Simulation summary

Compound & Symmetry & Theory & Volume of the conventional unit cell (hexagonal axes) [Å³] & Number of formula units Z \\
\hline
HfSi5C6 & R3 & PET-OMAD-S (machine-learned potential) & 401.2 & 3 \\